Simulation summary

Formula, Space group, Theory, Largest spin magnetic moment in an atom-centered sphere [μB], Energy of the lowest competing magnetic order relative to the lowest altermagnetic order [meV per magnetic atom]
FePbP2O7, #14, r²SCAN+U, 3.42, -0.5